Computed values

Crystal & Space group & Case & Theory & Remark & Result & experiment \\
\hline
IrCu2Zn5 & I4/mmm & - & r²SCAN & - & density of states at the Fermi level 0.26 per eV per atom & - \\
Mg2Zn & P-62m & - & r²SCAN & - & ωp 5.72 eV; Fermi velocity vF (rms) 9.31 ×10⁵ m/s; figure of merit ρ0λ 15.0 ×10⁻¹⁶ Ω m²; lowest plasma frequency ωp 5.49 eV; max. plasma freq. 6.14 eV; product of resistivity and electron mean free path along the most favourable axis 13.7 ×10⁻¹⁶ Ω m² & - \\
TcSn₁₅Ge₃₂Si₁₆ & No. 81 & - & r²SCAN & the magnetic order is undecided & total magnetic moment per atom 0.00 μ_B/atom & - \\
RbK₂BAs₂ & No. 15 & - & HSE06 & - & calculated bandgap energy 2.07 eV & - \\
MgGa₂SiAs₄ & No. 39 & - & HSE06 & - & calculated bandgap energy 1.08 eV & - \\
rhombohedral bismuth & - & (101̄1) slab, top layer Bi, then Bi & r2SCAN+rVV10 & - & E_surf 0.58 J/m² & Bi (phase not stated): mean surface energy 0.501 J/m² (509 to 518 K) \\
Sr₃TiVO₇ & No. 107 & - & r2SCAN+U & - & ΔE to next VB (same spin) 1.73 eV & - \\
Li4Ba2GeSi & Pmm2 & - & r²SCAN & - & interband absorption onset energy 0.58 eV; solar-weighted absorptance of an optically thick sample 57 %; luminous transmittance T_lum for a 10 nm thin film 29 %; width of the photon-energy range with hyperbolic dispersion 0.00 eV; average interband ε₂ between 800 and 2500 nm 5.4 & - \\